Computed values

## Sc4Rh2Ag (R-3m)
r2SCAN meta-GGA results
electric field gradient (EFG) Vzz at rhodium nuclei: 0.90 ×10²¹ V/m²
quadrupole asymmetry parameter for rhodium: 0.00
electric field gradient (EFG) Vzz at silver nuclei: -0.46 ×10²¹ V/m²
quadrupole asymmetry parameter for silver: 0.00

## Ni5Pt6Sn (Immm)
r2SCAN meta-GGA results
electric field gradient (EFG) Vzz at tin nuclei: 3.93 ×10²¹ V/m²
quadrupole asymmetry parameter for tin: 0.80

## Sc2Mg2Ni3 (R-3m)
r2SCAN meta-GGA results
electric field gradient (EFG) Vzz at scandium nuclei: 3.40 ×10²¹ V/m²
quadrupole asymmetry parameter for scandium: 0.00
size of the Sc NMR quadrupolar coupling CQ: 18.1 MHz
highest Sc NQR frequency: 3.88 MHz
electric field gradient (EFG) Vzz at magnesium nuclei: -1.44 ×10²¹ V/m²
quadrupole asymmetry parameter for magnesium: 0.00

## NaFe(SeO4)2 (C2/m)
r2SCAN+U results
electric field gradient (EFG) Vzz at selenium nuclei: -6.34 ×10²¹ V/m²
quadrupole asymmetry parameter for selenium: 0.30

## RbH2BrF8 (C2/m)
r2SCAN meta-GGA results
electric field gradient (EFG) Vzz at rubidium nuclei: -3.80 ×10²¹ V/m²
quadrupole asymmetry parameter for rubidium: 0.88
size of the Rb NMR quadrupolar coupling CQ: 12.3 MHz
highest Rb NQR frequency: 6.87 MHz
electric field gradient (EFG) Vzz at hydrogen nuclei: 3.69 ×10²¹ V/m²
quadrupole asymmetry parameter for hydrogen: 0.00

## MgGaCrO4 (P4_122)
r2SCAN+U results
electric field gradient (EFG) Vzz at magnesium nuclei: 0.079 ×10²¹ V/m²
quadrupole asymmetry parameter for magnesium: 0.75
size of the Mg NMR quadrupolar coupling CQ: 0.380 MHz
highest Mg NQR frequency: 0.105 MHz
electric field gradient (EFG) Vzz at gallium nuclei: -2.04 ×10²¹ V/m²
quadrupole asymmetry parameter for gallium: 0.01

## Li3AmP2 (P-3m1)
r2SCAN meta-GGA results
electric field gradient (EFG) Vzz at phosphorus nuclei: 1.03 ×10²¹ V/m²
quadrupole asymmetry parameter for phosphorus: 0.00

## SrAg (Cmcm)
r2SCAN meta-GGA results
electric field gradient (EFG) Vzz at strontium nuclei: 1.31 ×10²¹ V/m²
quadrupole asymmetry parameter for strontium: 0.62
size of the Sr NMR quadrupolar coupling CQ: 9.63 MHz
highest Sr NQR frequency: 1.55 MHz
electric field gradient (EFG) Vzz at silver nuclei: 5.00 ×10²¹ V/m²
quadrupole asymmetry parameter for silver: 0.77

## TlGeBr3 (Pnma)
r2SCAN+rVV10 results
electric field gradient (EFG) Vzz at thallium nuclei: -3.51 ×10²¹ V/m²
quadrupole asymmetry parameter for thallium: 0.94
electric field gradient (EFG) Vzz at germanium nuclei: -4.61 ×10²¹ V/m²
quadrupole asymmetry parameter for germanium: 0.22
size of the Ge NMR quadrupolar coupling CQ: 21.9 MHz
highest Ge NQR frequency: 3.63 MHz

## La2OSe2 (P2_1/c)
r2SCAN meta-GGA results
electric field gradient (EFG) Vzz at oxygen nuclei: -0.74 ×10²¹ V/m²
quadrupole asymmetry parameter for oxygen: 0.89
size of the O NMR quadrupolar coupling CQ: 0.457 MHz
highest O NQR frequency: 0.123 MHz

## NbSe2S (P2_1/m)
r2SCAN+rVV10 results
electric field gradient (EFG) Vzz at niobium nuclei: 8.05 ×10²¹ V/m²
quadrupole asymmetry parameter for niobium: 0.01
size of the Nb NMR quadrupolar coupling CQ: 62.3 MHz
highest Nb NQR frequency: 10.4 MHz
electric field gradient (EFG) Vzz at sulfur nuclei: 2.51 ×10²¹ V/m²
quadrupole asymmetry parameter for sulfur: 0.52

## AgAu4Sn (C2/m)
r2SCAN meta-GGA results
electric field gradient (EFG) Vzz at silver nuclei: 3.86 ×10²¹ V/m²
quadrupole asymmetry parameter for silver: 0.23
electric field gradient (EFG) Vzz at tin nuclei: -2.96 ×10²¹ V/m²
quadrupole asymmetry parameter for tin: 0.12

## PdCu2Ga3 (Pmc2_1)
r2SCAN meta-GGA results
electric field gradient (EFG) Vzz at palladium nuclei: 3.82 ×10²¹ V/m²
quadrupole asymmetry parameter for palladium: 0.38
size of the Pd NMR quadrupolar coupling CQ: 61.0 MHz
highest Pd NQR frequency: 17.8 MHz

## PaZrMoO6 (P-31c)
r2SCAN+U results
electric field gradient (EFG) Vzz at zirconium nuclei: 9.20 ×10²¹ V/m²
quadrupole asymmetry parameter for zirconium: 0.00
size of the Zr NMR quadrupolar coupling CQ: 39.2 MHz
highest Zr NQR frequency: 11.7 MHz
electric field gradient (EFG) Vzz at molybdenum nuclei: 1.93 ×10²¹ V/m²
quadrupole asymmetry parameter for molybdenum: 0.00

## ScFe3Rh4 (P4/mmm)
r2SCAN meta-GGA results
electric field gradient (EFG) Vzz at scandium nuclei: 0.19 ×10²¹ V/m²
quadrupole asymmetry parameter for scandium: 0.00
size of the Sc NMR quadrupolar coupling CQ: 1.00 MHz
highest Sc NQR frequency: 0.214 MHz
electric field gradient (EFG) Vzz at rhodium nuclei: -2.66 ×10²¹ V/m²
quadrupole asymmetry parameter for rhodium: 0.93

## LaFeGa (C2/m)
r2SCAN meta-GGA results
electric field gradient (EFG) Vzz at lanthanum nuclei: 4.33 ×10²¹ V/m²
quadrupole asymmetry parameter for lanthanum: 0.72
size of the La NMR quadrupolar coupling CQ: 21.6 MHz
highest La NQR frequency: 4.37 MHz
electric field gradient (EFG) Vzz at iron nuclei: 7.60 ×10²¹ V/m²
quadrupole asymmetry parameter for iron: 0.90

## SrYAgSeS2 (Cmcm)
r2SCAN meta-GGA results
electric field gradient (EFG) Vzz at silver nuclei: 4.79 ×10²¹ V/m²
quadrupole asymmetry parameter for silver: 0.37
electric field gradient (EFG) Vzz at strontium nuclei: 2.45 ×10²¹ V/m²
quadrupole asymmetry parameter for strontium: 0.95
size of the Sr NMR quadrupolar coupling CQ: 18.1 MHz
highest Sr NQR frequency: 2.78 MHz

## RbAuH2 (I4/mcm)
r2SCAN meta-GGA results
electric field gradient (EFG) Vzz at rubidium nuclei: 1.86 ×10²¹ V/m²
quadrupole asymmetry parameter for rubidium: 0.00
size of the Rb NMR quadrupolar coupling CQ: 6.01 MHz
highest Rb NQR frequency: 3.01 MHz
electric field gradient (EFG) Vzz at hydrogen nuclei: 1.07 ×10²¹ V/m²
quadrupole asymmetry parameter for hydrogen: 0.03

## Ti5Ru6Sb (Immm)
r2SCAN meta-GGA results
electric field gradient (EFG) Vzz at antimony nuclei: 2.06 ×10²¹ V/m²
quadrupole asymmetry parameter for antimony: 0.77
size of the Sb NMR quadrupolar coupling CQ: 27.1 MHz
highest Sb NQR frequency: 7.44 MHz

## chalcopyrite zinc germanium diarsenide
r2SCAN meta-GGA results
electric field gradient (EFG) Vzz at zinc nuclei: 0.64 ×10²¹ V/m²
quadrupole asymmetry parameter for zinc: 0.00
size of the Zn NMR quadrupolar coupling CQ: 1.87 MHz
highest Zn NQR frequency: 0.562 MHz
electric field gradient (EFG) Vzz at germanium nuclei: 0.19 ×10²¹ V/m²
quadrupole asymmetry parameter for germanium: 0.00

## CuC10N2H8Br4 (P-1)
r2SCAN+rVV10 results
electric field gradient (EFG) Vzz at nitrogen nuclei: -5.21 ×10²¹ V/m²
quadrupole asymmetry parameter for nitrogen: 0.18
size of the N NMR quadrupolar coupling CQ: 2.58 MHz
highest N NQR frequency: 2.05 MHz
electric field gradient (EFG) Vzz at copper nuclei: -4.13 ×10²¹ V/m²
quadrupole asymmetry parameter for copper: 0.31

## Nb3Mn2Fe (P4/mmm)
r2SCAN meta-GGA results
electric field gradient (EFG) Vzz at manganese nuclei: -0.37 ×10²¹ V/m²
quadrupole asymmetry parameter for manganese: 0.00
size of the Mn NMR quadrupolar coupling CQ: 2.96 MHz
highest Mn NQR frequency: 0.888 MHz
electric field gradient (EFG) Vzz at iron nuclei: -0.98 ×10²¹ V/m²
quadrupole asymmetry parameter for iron: 0.00

## ZrTi2NiPd3As4 (Pm)
r2SCAN meta-GGA results
electric field gradient (EFG) Vzz at zirconium nuclei: 4.64 ×10²¹ V/m²
quadrupole asymmetry parameter for zirconium: 0.99
size of the Zr NMR quadrupolar coupling CQ: 19.7 MHz
highest Zr NQR frequency: 5.23 MHz
electric field gradient (EFG) Vzz at nickel nuclei: 1.51 ×10²¹ V/m²
quadrupole asymmetry parameter for nickel: 0.99

## La2SbTe (R-3m)
r2SCAN+rVV10 results
electric field gradient (EFG) Vzz at lanthanum nuclei: 0.31 ×10²¹ V/m²
quadrupole asymmetry parameter for lanthanum: 0.00
size of the La NMR quadrupolar coupling CQ: 1.52 MHz
highest La NQR frequency: 0.326 MHz
electric field gradient (EFG) Vzz at antimony nuclei: 1.51 ×10²¹ V/m²
quadrupole asymmetry parameter for antimony: 0.00